First-principles data

Ta₂YLaO₈ (P2, #3) by SevenNet-0 (machine-learned potential) -> average volume per atom 13 A^3/atom
tetragonal Sr₂TiO₄(001)/hexagonal MoSe₂(0001) interface by r²SCAN+rVV10 with HSE06 band edges -> valence band step from MoSe₂ to Sr₂TiO₄ -0.20 eV, conduction band step from MoSe₂ to Sr₂TiO₄ 1.94 eV
CuNaTeSe₃ (P2₁/m, #11) by r²SCAN+rVV10 -> D(E_F) 0.12 per eV per atom
AlY₃N (Cmcm, #63) by GGA-PBEsol -> incompressibility 81 GPa
Bi₂SnPd₆ (Pnma, #62) by r²SCAN+rVV10 -> average volume per atom 18 A^3/atom
Sr3WO6 (R-3), Li on Sr's site by r²SCAN with HSE06 band edges -> no. of unpaired electrons for defect charge +1 0.00, no. of unpaired electrons for defect charge 0 1, no. of unpaired electrons for defect charge -1 0.00
Rb2NbF7 (C2/c) by r²SCAN -> 4p orbital population per Rb atom (occupied states) 6.0, Rb 4p-band center vs. VBM (occupied states) -6.73 eV, 4d orbital population per Nb atom (occupied states) 2.1, Nb 4d-band center vs. VBM (occupied states) -3.34 eV, 2p orbital population per F atom (occupied states) 5.6, F 2p-band center vs. VBM (occupied states) -1.58 eV
La3CuO6 (P2/m) by r²SCAN -> vibrational free energy at 50 K 54 meV per atom, vibrational free energy at 100 K 52 meV per atom, vibrational free energy at 200 K 41 meV per atom, vibrational free energy at 298 K 21 meV per atom, vibrational free energy at 600 K -78 meV per atom, vibrational free energy at 1000 K -267 meV per atom
PdZrHf₂ (P4/mmm, #123) by r²SCAN -> intraband plasma frequency 3.97 eV, r.m.s. Fermi speed 3.99 ×10⁵ m/s, figure of merit ρ_0λ 13.2 ×10⁻¹⁶ Ω m², ω_p,min 3.83 eV, largest principal value of ω_p 4.04 eV, resistivity–mean free path product along the best axis 13.1 ×10⁻¹⁶ Ω m²
W₈VNb₂ (C2/m, #12) by r²SCAN -> elastic tensor component C11 473 GPa, elastic tensor component C12 180 GPa, elastic tensor component C13 185 GPa, elastic tensor component C22 480 GPa, elastic tensor component C23 180 GPa, elastic tensor component C33 470 GPa
hexagonal Ta₂AlC(0001) contact to hexagonal MoSe₂(0001) by r²SCAN+rVV10 with HSE06 band edges (remark: this method failed a lab check: a barrier's change between two metals on one substrate) -> n-type barrier height 0.613 eV, p-type barrier height 0.789 eV
CuMnP₂O₈ (P2₁/m, #11) by r²SCAN+U -> average volume per atom 12 A^3/atom